{"formula": "TiMo₃", "sg": "Fm-3m", "xc": "r²SCAN", "electron-phonon coupling parameter": 0.443, "electron mean free path at 300 K [nm]": 8.399}
{"formula": "GaAl₂N₂P", "sg": "P3m1", "case": "uniaxial [11-20] strain of -2.25%, laterally clamped", "xc": "r²SCAN", "remark": "doubtful", "electron-phonon coupling parameter": 0.145, "electron mean free path at 300 K [nm]": 39.49}
{"formula": "TiMoCu", "sg": "P4/nmm", "case": "-1.5% biaxial strain parallel to (100)", "xc": "r²SCAN", "electron-phonon coupling parameter": 0.253, "electron mean free path at 300 K [nm]": 10.39}
{"formula": "HfTi₂AlC₄", "sg": "Pmmm", "case": "at the lattice parameters of HfZr₂AlC₄", "xc": "GGA-PBEsol", "electron-phonon coupling parameter": 0.701, "electron mean free path at 300 K [nm]": 3.251}